Calculated properties

SOGGA run on WTiO4 (P21212), (100) surface, 4.6 Å film finished: valence band maximum below the vacuum level = 5.39 eV